Calculated properties

Task: estimate the r2SCAN+rVV10 result for C6H10N3O6PZn (P-1).
Answer: bulk elastic modulus 22 GPa